At the r2SCAN + SOC level, Cl6GeZr (C2/m, monoclinic) shows a valence spin splitting of 0.00 meV, a valence spin splitting coefficient α of 0.00 eV Å, a conduction spin splitting of 0.00 meV and a conduction spin splitting coefficient α of 0.00 eV Å.